First-principles data

formula	symmetry	functional	result
Cs2NaPuBr5	Cmc21	r²SCAN+U	V_zz(Na) 0.82 ×10²¹ V/m²; (V_xx − V_yy)/V_zz at the Na site 0.61; magnitude of C_Q(Na) 2.06 MHz; highest NQR transition frequency for Na 1.09 MHz
Hg2Nb2O7	Fd-3m	r²SCAN	V_zz(Nb) 1.13 ×10²¹ V/m²; (V_xx − V_yy)/V_zz at the Nb site 0.00; magnitude of C_Q(Nb) 8.73 MHz; highest NQR transition frequency for Nb 1.45 MHz
Mn2SnF8	C2/m	r²SCAN+U	V_zz(Mn) -3.57 ×10²¹ V/m²; (V_xx − V_yy)/V_zz at the Mn site 0.46; magnitude of C_Q(Mn) 28.5 MHz; highest NQR transition frequency for Mn 8.23 MHz; V_zz(Sn) -4.43 ×10²¹ V/m²; (V_xx − V_yy)/V_zz at the Sn site 0.94
InIBr4	C2/c	r²SCAN+rVV10	V_zz(In) -0.93 ×10²¹ V/m²; (V_xx − V_yy)/V_zz at the In site 0.23; magnitude of C_Q(In) 17.4 MHz; highest NQR transition frequency for In 2.89 MHz; V_zz(I) 175 ×10²¹ V/m²; (V_xx − V_yy)/V_zz at the I site 0.01
UWB4	Pbam	r²SCAN	V_zz(W) 8.98 ×10²¹ V/m²; (V_xx − V_yy)/V_zz at the W site 0.89
wurtzite MgSe	-	r²SCAN+rVV10	V_zz(Mg) 0.096 ×10²¹ V/m²; (V_xx − V_yy)/V_zz at the Mg site 0.00; magnitude of C_Q(Mg) 0.461 MHz; highest NQR transition frequency for Mg 0.138 MHz; V_zz(Se) -0.146 ×10²¹ V/m²; (V_xx − V_yy)/V_zz at the Se site 0.00
Ba2Ir2ZnSn3	Cm	r²SCAN	V_zz(Zn) 10.1 ×10²¹ V/m²; (V_xx − V_yy)/V_zz at the Zn site 0.10; magnitude of C_Q(Zn) 29.9 MHz; highest NQR transition frequency for Zn 8.95 MHz
Rb2AgNbTe4	Fddd	r²SCAN+rVV10	V_zz(Rb) 0.96 ×10²¹ V/m²; (V_xx − V_yy)/V_zz at the Rb site 0.47; magnitude of C_Q(Rb) 3.08 MHz; highest NQR transition frequency for Rb 1.60 MHz; V_zz(Ag) -4.01 ×10²¹ V/m²; (V_xx − V_yy)/V_zz at the Ag site 0.20
BaCaGa2Si2	P63/mmc	r²SCAN	V_zz(Si) -0.96 ×10²¹ V/m²; (V_xx − V_yy)/V_zz at the Si site 0.00
RbGdNiO3	Cmcm	r²SCAN+U	V_zz(Rb) 5.52 ×10²¹ V/m²; (V_xx − V_yy)/V_zz at the Rb site 0.19; magnitude of C_Q(Rb) 17.8 MHz; highest NQR transition frequency for Rb 8.96 MHz; V_zz(Gd) 20.9 ×10²¹ V/m²; (V_xx − V_yy)/V_zz at the Gd site 0.53
Ir2InB2	Fddd	r²SCAN	V_zz(In) -11.6 ×10²¹ V/m²; (V_xx − V_yy)/V_zz at the In site 0.95; magnitude of C_Q(In) 216 MHz; highest NQR transition frequency for In 33.2 MHz; V_zz(B) 2.11 ×10²¹ V/m²; (V_xx − V_yy)/V_zz at the B site 0.79
ErTiSi	P4/nmm	r²SCAN	V_zz(Ti) -0.86 ×10²¹ V/m²; (V_xx − V_yy)/V_zz at the Ti site 0.00; magnitude of C_Q(Ti) 5.15 MHz; highest NQR transition frequency for Ti 1.10 MHz; V_zz(Si) 0.35 ×10²¹ V/m²; (V_xx − V_yy)/V_zz at the Si site 0.00
Sr2IrCuN	P4/mmm	r²SCAN	V_zz(Sr) -10.2 ×10²¹ V/m²; (V_xx − V_yy)/V_zz at the Sr site 0.33; magnitude of C_Q(Sr) 75.6 MHz; highest NQR transition frequency for Sr 12.5 MHz; V_zz(Cu) -0.88 ×10²¹ V/m²; (V_xx − V_yy)/V_zz at the Cu site 0.00
YAu	Cmcm	r²SCAN	V_zz(Y) 1.20 ×10²¹ V/m²; (V_xx − V_yy)/V_zz at the Y site 0.72
Sc2PdGa	P4/mmm	r²SCAN	V_zz(Sc) -0.03 ×10²¹ V/m²; V_zz(Pd) -2.16 ×10²¹ V/m²; (V_xx − V_yy)/V_zz at the Pd site 0.00; magnitude of C_Q(Pd) 34.4 MHz; highest NQR transition frequency for Pd 10.3 MHz; V_zz(Ga) -0.79 ×10²¹ V/m²
Ru2AlP	P4/mmm	r²SCAN	V_zz(Ru) 0.58 ×10²¹ V/m²; (V_xx − V_yy)/V_zz at the Ru site 0.00; magnitude of C_Q(Ru) 6.40 MHz; highest NQR transition frequency for Ru 1.92 MHz; V_zz(Al) 0.66 ×10²¹ V/m²; (V_xx − V_yy)/V_zz at the Al site 0.00